DFT results

LaSm2Nb3O12 in I4_1/amd, temperature: 1200 by PET-OMat corrected by r2SCAN -> difference between the largest and the smallest expansion along the cell's axes, from 300 K to 1200 K, in dynamics under a potential corrected by DFT 13.4 10⁻⁶/K, size of the mean linear thermal expansion from 300 to 1200 K 4.9 10⁻⁶/K